DFT results

With r2SCAN+U, we obtain for CoSi(BO₃)₂ in R3̄, rhombohedral (remark: the magnetic order is undecided) a magnetic moment per formula unit of 3.0 μB.
Calculations on VS2Br2 in C2/m with r2SCAN+rVV10 yield a magnetic moment per formula unit of 0.00 μB.
Calculations on trinickel boride in Pnma, orthorhombic with DFT-r2SCAN yield a magnetic moment per formula unit of 0.00 μB.
With r2SCAN+U, we obtain for TaWO₅ in C2/c, monoclinic a magnetic moment per formula unit of 0.00 μB.
With DFT-PBEsol, we obtain for Sc₃TiCu₄ in P4/mmm, tetragonal (remark: other calculations of this phase find no net moment) a magnetic moment per formula unit of 0.73 μB.
Calculations on KMgAlF₆ in Imma, orthorhombic with DFT-PBE yield a magnetic moment per formula unit of 0.00 μB.
With rVV10, we obtain for MnPtSe₄ in P1̄, triclinic a magnetic moment per formula unit of 0.00 μB.
With PBE+U, we obtain for Cs₃LuV₂O₈ in P3̄m1, trigonal a magnetic moment per formula unit of 0.00 μB.
With r2SCAN+U, we obtain for Ni₃VSb₂(PO₄)₆ in R3, rhombohedral a magnetic moment per formula unit of 0.00 μB.
Calculations on Li₂CoCl₄ in Cmmm, orthorhombic with DFT-PBE (remark: other calculations of this phase find no net moment) yield a magnetic moment per formula unit of 3.00 μB.
With r2SCAN+rVV10, we obtain for K2PtBi2 in P4/mbm a magnetic moment per formula unit of 0.00 μB.
With r2SCAN+rVV10, we obtain for KTl₂Cl₆ in Fd3̄m, cubic a magnetic moment per formula unit of 0.00 μB.